formula & symmetry & functional & remark & unit-cell volume [Å³] & number of formula units Z & volume per atom [Å³] \\
\hline
SbTeI (antimony telluroiodide) & C2/m & BLYP & it relaxed far from the starting structure & 862.2 & 4 & 71.85 \\